Task: estimate the r2SCAN meta-GGA result for Pd2Pt5Cu2 (C2/m).
Answer: states at Fermi level with spin-orbit coupling 1.10 per eV per atom